Calculated properties

Calculations on the (110) surface of Ge3Se4 [C2/m] (14.3 Å film) with HSE06 hybrid DFT yield a work function of 5.17 eV.

With PET-OMat-S (machine-learned potential), we obtain for Rb2TiBr4I2 [C2/m] a shear modulus (Hill average) of 2.26 GPa, a Young's modulus (Hill average) of 6.09 GPa, a Poisson's ratio (Hill average) of 0.345, a longitudinal speed of sound in a polycrystal of 1.596 km/s, a transverse speed of sound in a polycrystal of 0.775 km/s and an elastic Debye temperature of 76.59 K.

Calculations on YMoB4 (yttrium molybdenum boride) [Pbam, orthorhombic] with HSE06 + SOC yield a undoped carriers of each sign (300 K) of 1.4e+15 per cm³, a undoped carriers of each sign (600 K) of 9e+17 per cm³ and a undoped carriers of each sign (900 K) of 1.1e+19 per cm³.

Calculations on ReSTe [F-43m, cubic] with vdW-DF3-opt1 yield a formation energy of -0.45 eV/atom.